DFT results

HgO₇S₂ (P2₁/c) was studied in DFT (r2SCAN), where its mean Bader charge on mercury atoms equals 1.37 e, its mean Bader charge on sulfur atoms equals 3.99 e and its mean Bader charge on oxygen atoms equals -1.34 e.

Within DFT (r2SCAN), MgCrTiS4 (Imma) is found to have a mean Bader charge on magnesium atoms of 1.67 e, a mean Bader charge on chromium atoms of 1.43 e, a mean Bader charge on titanium atoms of 1.76 e and a mean Bader charge on sulfur atoms of -1.21 e.

Within DFT (r2SCAN), MgNbO₉Ra₃Ta (P3m1) is found to have a mean Bader charge on radium atoms of 1.62 e, a mean Bader charge on magnesium atoms of 1.77 e, a mean Bader charge on tantalum atoms of 2.94 e, a mean Bader charge on niobium atoms of 2.79 e and a mean Bader charge on oxygen atoms of -1.37 e.

EuLiO₁₂P₄ (C2/c) was studied in DFT (r2SCAN), where its mean Bader charge on lithium atoms equals 0.91 e, its mean Bader charge on europium atoms equals 2.31 e, its mean Bader charge on phosphorus atoms equals 3.89 e and its mean Bader charge on oxygen atoms equals -1.56 e.

Within r2SCAN+rVV10, I₅SiY₄ (C2/m) is found to have a mean Bader charge on yttrium atoms of 1.62 e, a mean Bader charge on silicon atoms of -2.55 e and a mean Bader charge on iodine atoms of -0.79 e.

Within DFT (r2SCAN), Ti2Pt2Cu (P4/mbm) is found to have a mean Bader charge on titanium atoms of 1.57 e, a mean Bader charge on platinum atoms of -1.55 e and a mean Bader charge on copper atoms of -0.04 e.

Within r2SCAN+U, CoO₄V (C2/m) is found to have a mean Bader charge on cobalt atoms of 1.59 e, a mean Bader charge on vanadium atoms of 2.34 e and a mean Bader charge on oxygen atoms of -0.98 e.

Within DFT (r2SCAN), O₄Sr₂Ti (P2₁/c) is found to have a mean Bader charge on strontium atoms of 1.62 e, a mean Bader charge on titanium atoms of 2.15 e and a mean Bader charge on oxygen atoms of -1.34 e.

Cu₁₀HfY (Pmmm) was studied in DFT (r2SCAN), where its mean Bader charge on yttrium atoms equals 1.74 e, its mean Bader charge on hafnium atoms equals 1.71 e and its mean Bader charge on copper atoms equals -0.34 e.

Ir2HfAl (I4/mmm) was studied in DFT (r2SCAN), where its mean Bader charge on iridium atoms equals -1.89 e, its mean Bader charge on hafnium atoms equals 1.83 e and its mean Bader charge on aluminum atoms equals 1.96 e.

Within r2SCAN+rVV10, K₂PuTe₄Zr (P2/m) is found to have a mean Bader charge on potassium atoms of 0.78 e, a mean Bader charge on plutonium atoms of 1.51 e, a mean Bader charge on zirconium atoms of 1.73 e and a mean Bader charge on tellurium atoms of -1.20 e.

PbCdSnCl6 (P42nm) was studied in r2SCAN+rVV10, where its mean Bader charge on lead atoms equals 1.36 e, its mean Bader charge on cadmium atoms equals 1.25 e, its mean Bader charge on tin atoms equals 1.38 e and its mean Bader charge on chlorine atoms equals -0.66 e.